BiAlO2S (space group P4mm) | r²SCAN | unit cell volume (5 atoms) 76.64 Å³ | volume per atom 15.33 Å³
Ca3V2O8 (space group C2/m) | r²SCAN | conventional cell volume (Z = 2) 334.9 Å³
Y3Pd2 (space group R-3) | r²SCAN | volume of the conventional unit cell (hexagonal axes, 45 atoms) 1103 Å³
Cs3MnCl5 (space group I4/mcm) | r2SCAN+rVV10 | unit cell volume 1211 Å³ | number of atoms in the cell 36 | volume per atom 33.65 Å³
Ti4Mo (space group R-3m) | SCAN+rVV10 | volume of the conventional unit cell (hexagonal axes) 247.5 Å³ | number of formula units Z 3
Ba3Hf2S7 (space group I4/mmm) | HSE06 | conventional cell volume 627.8 Å³ | number of atoms in the cell 24
tetragonal sodium alanate | rev-vdW-DF2 | unit-cell volume (24 atoms) 272.9 Å³
Pb4RhSb3O13 (space group R3m) | r²SCAN | unit cell volume (hexagonal axes, 63 atoms) 871.9 Å³
Mg2Ni3O8 (space group C2/m) | r²SCAN | volume of the conventional unit cell 250.5 Å³ | number of formula units Z 2
cesium bismuthide (Cs3Bi) (space group Fm-3m) | PBEsol | unit-cell volume 776.2 Å³ | number of formula units Z 4
livingstonite (HgSb4S8) | LAK | cell volume V 2968 Å³ | number of atoms in the cell 104
3R-silver gallium oxide | vdW-DF-cx | cell volume (hexagonal axes, Z = 3) 146.9 Å³